Computed values

Compound  measured  Theory  Remark  Result
InP/In0.875Al0.125As0.5P0.5 on InP(001)  -  HSE06 + SOC  -  electron barrier from the first layer into the second -0.061 eV; hole barrier from the first layer into the second -0.223 eV; computed first layer's gap 1.384 eV; computed second layer's gap 1.101 eV
In0.125Al0.3125Ga0.5625As/ZnSe (substrate: Ge(110))  -  HSE06 + SOC  this method failed a lab check: barrier for electrons  electron barrier from the first layer into the second -0.155 eV
Al0.0625Ga0.9375As0.5Sb0.5/In0.25Al0.5625Ga0.1875As0.4375Sb0.5625 on InP(001)  -  HSE06 + SOC  -  electron barrier from the first layer into the second 0.361 eV; hole barrier from the first layer into the second 0.0752 eV; computed first layer's gap 0.824 eV; computed second layer's gap 1.26 eV
LaAlO3/NaTaO3 (substrate: LaAlO3(001))  -  a dielectric-dependent hybrid + SOC  this method failed a lab check: barrier for electrons  electron barrier from the first layer into the second -1.487 eV
In0.125Al0.875As/In0.25Al0.125Ga0.625P (substrate: GaAs(001))  -  HSE06 + SOC  -  electron barrier from the first layer into the second 0.039 eV; hole barrier from the first layer into the second 0.045 eV; computed first layer's gap 1.869 eV; computed second layer's gap 1.952 eV
GaN/In0.125Al0.875N (substrate: ZnO(10−10))  -  HSE06 + SOC  -  electron barrier from the first layer into the second 0.533 eV; computed first layer's gap 3.05 eV; computed second layer's gap 3.97 eV
In0.6875Al0.3125As0.6875P0.3125/InP (substrate: InP(001))  -  HSE06 + SOC  -  electron barrier from the first layer into the second -0.103 eV; hole barrier from the first layer into the second 0.179 eV; computed first layer's gap 1.308 eV; computed second layer's gap 1.384 eV
PbHfO3/PbHf0.25Ti0.75O3 (substrate: KTaO3(001))  -  a dielectric-dependent hybrid + SOC  this method failed a lab check: barrier for electrons  electron barrier from the first layer into the second -0.409 eV
ZnTe/CdSe (substrate: GaSb(001))  the interface of ZnTe with CdSe: conduction band offset 1.35 eV (ZnTe's edge is the higher, film), valence band offset 0.7 eV (ZnTe's edge is the higher, derived from conduction offset and gaps)  HSE06 + SOC  -  electron barrier from the first layer into the second -1.35 eV; hole barrier from the first layer into the second 0.777 eV; computed first layer's gap 1.96 eV; computed second layer's gap 1.39 eV
GaP/In0.1875Al0.8125P (substrate: GaP(001))  -  HSE06 + SOC  -  electron barrier from the first layer into the second -0.531 eV; hole barrier from the first layer into the second 0.385 eV; computed first layer's gap 2.218 eV; computed second layer's gap 2.072 eV
Si0.375Ge0.625/Si (substrate: Si0.75Ge0.25(001))  -  HSE06 + SOC  -  electron barrier from the first layer into the second -0.384 eV; hole barrier from the first layer into the second 0.531 eV; computed first layer's gap 0.814 eV; computed second layer's gap 0.961 eV
In0.0625Ga0.9375Sb/AlSb on InAs0.6875Sb0.3125(110)  -  HSE06 + SOC  -  electron barrier from the first layer into the second 0.762 eV; hole barrier from the first layer into the second 0.490 eV; computed first layer's gap 0.248 eV; computed second layer's gap 1.501 eV
Si/Si0.90625Sn0.09375 on Si0.90625Sn0.09375(001)  -  HSE06 + SOC  -  electron barrier from the first layer into the second 0.194 eV; hole barrier from the first layer into the second -0.152 eV; computed first layer's gap 0.811 eV
CdS0.5625Se0.4375/Hg0.6875Mg0.3125S0.6875Se0.3125 (substrate: InP(001))  -  HSE06 + SOC  -  electron barrier from the first layer into the second -0.463 eV; hole barrier from the first layer into the second -0.131 eV; computed first layer's gap 1.697 eV; computed second layer's gap 1.102 eV
In0.5Ga0.5P/In0.375Al0.3125Ga0.3125P (substrate: GaAs(001))  -  HSE06 + SOC  -  electron barrier from the first layer into the second -0.00325 eV; hole barrier from the first layer into the second 0.160 eV; computed first layer's gap 1.94 eV; computed second layer's gap 2.10 eV
PbSn0.75Ti0.25O3/SrHfO3 on Ba0.5Pb0.5SnO3(001)  -  a dielectric-dependent hybrid + SOC  this method failed a lab check: barrier for electrons  electron barrier from the first layer into the second 1.993 eV